Simulation summary

A Mo vacancy (VMo) in ordered W0.875Mo0.125Se2 in No. 187 was studied in HSE06, where its transition level above valence band (0/-1) equals 0.52 eV, its transition level below conduction band (0/-1) equals 0.96 eV and its transition level above valence band (-1/-2) equals 1.13 eV.